We ran r²SCAN on orthorhombic BaCaZn4 (Immm) and found that its cell volume is 299.0 Å³ and its number of formula units Z is 2.
We ran r²SCAN+U+rVV10 on triclinic BiTiO3 (P-1) and found that its cell volume is 874.8 Å³, its number of formula units Z is 12 and its volume per atom is 14.58 Å³.
When SiSn (I-4m2) is calculated with WC, the cell volume is 86.63 Å³, the number of formula units Z is 2 and the volume per atom is 21.66 Å³.
When trigonal CdMgSSe (P3m1) is calculated with PBEsol, the cell volume (4 atoms) is 101.4 Å³.
When rock salt barium telluride is calculated with PBE, the cell volume (Z = 4) is 352.0 Å³.
When trigonal CdMn2SiO6 (P-3m1) is calculated with PBEsol (remark: not the ground state), the cell volume (Z = 1) is 108.3 Å³.
When trigonal Ca3Mg6SbP2As3 (P31m) is calculated with HSE06, the cell volume (15 atoms) is 353.2 Å³ and the volume per atom is 23.55 Å³.
When tetragonal Sr2Ca2AsBiO (I4mm) is calculated with PBEsol+D3(BJ), the cell volume (14 atoms) is 350.4 Å³.
When orthorhombic BeCd2O3 (Imm2) is calculated with PBEsol+D3(BJ), the cell volume (12 atoms) is 144.9 Å³.
When monoclinic LaLuO3 (lanthanum lutetium oxide) (C2/m) is calculated with MACE-MPA-0 (machine-learned potential), the cell volume (20 atoms) is 296.0 Å³.
We ran r²SCAN on trigonal CsNaAc2O4 (P3m1) and found that its cell volume (8 atoms) is 161.7 Å³.
When orthorhombic Zr3GeN (Cmcm) is calculated with vdW-DF2, the cell volume (20 atoms) is 360.2 Å³ and the volume per atom is 18.01 Å³.
We ran PET-MAD-S 1.6+D3(BJ) (machine-learned potential) on rhombohedral Cs3MoO3Cl3 (R3) and found that its cell volume (hexagonal axes, Z = 3) is 828.4 Å³ and its volume per atom is 27.61 Å³.
We ran r²SCAN on Fe5Co3Al20 (Amm2) and found that its cell volume is 770.6 Å³ and its number of formula units Z is 2.
When tetragonal KAuF4 (potassium tetrafluoroaurate) (I4_1/a) is calculated with PBE, the cell volume (Z = 4) is 432.5 Å³.
We ran rev-vdW-DF2 on InBr (Cmcm) and found that its cell volume is 257.6 Å³ and its number of atoms in the cell is 8.
When MgZnCdSe2Te (Cmc21) is calculated with r²SCAN, the cell volume is 668.0 Å³ and the number of atoms in the cell is 24.
When monoclinic Y2HfSiO7 (Cm) is calculated with LDA, the cell volume is 307.8 Å³, the number of formula units Z is 2 and the volume per atom is 13.99 Å³.
When tetragonal W5Si2 (I4/mmm) is calculated with r²SCAN, the cell volume (14 atoms) is 208.5 Å³ and the volume per atom is 14.89 Å³.
We ran PBEsol on monoclinic Ge3C (C2/m) and found that its cell volume is 264.2 Å³ and its number of atoms in the cell is 16.
We ran r²SCAN+U on alpha-Sr2VO4 (I4/mmm) and found that its cell volume is 186.9 Å³, its number of atoms in the cell is 14 and its volume per atom is 13.35 Å³.
We ran r²SCAN on hexagonal Ti6Mo2Fe11 (P-6m2) and found that its cell volume (Z = 1) is 256.5 Å³ and its volume per atom is 13.50 Å³.
We ran r²SCAN+D3(BJ) on trigonal ZrTi2S3Se3 (P3m1) and found that its cell volume (Z = 1) is 195.5 Å³.
When Mg3ZnZr4Bi4 (I4mm) is calculated with HSE06, the cell volume is 573.9 Å³ and the number of formula units Z is 2.
We ran r²SCAN+rVV10 on hexagonal Rb3Ta3W13S32 (P-6m2) and found that its cell volume (Z = 1) is 1215 Å³.
When tetragonal BaSr2Ti3O9 (P4/mmm) is calculated with PBEsol, the cell volume is 180.9 Å³ and the number of formula units Z is 1.
When rhombohedral CdScSbTe (R3m) is calculated with LDA, the cell volume (hexagonal axes) is 403.1 Å³ and the number of formula units Z is 3.
We ran r²SCAN+D3(BJ) on monoclinic Bi2Sb2S2Te3Se (Cm) and found that its cell volume is 599.6 Å³ and its number of formula units Z is 2.
We ran HSE06+D3 on orthorhombic Cd4Te3Se (Pmm2) and found that its cell volume (8 atoms) is 255.4 Å³ and its volume per atom is 31.93 Å³.
When cubic ZrPtGe (F-43m) is calculated with AM05, the cell volume (Z = 4) is 231.4 Å³.
We ran r²SCAN on tetragonal Hf2N (dihafnium nitride) (P4_2/mnm) and found that its cell volume is 91.98 Å³ and its number of formula units Z is 2.
We ran SevenNet-0 (machine-learned potential) on orthorhombic Cd2ZnSe2Te (Imm2) and found that its cell volume (Z = 2) is 357.0 Å³.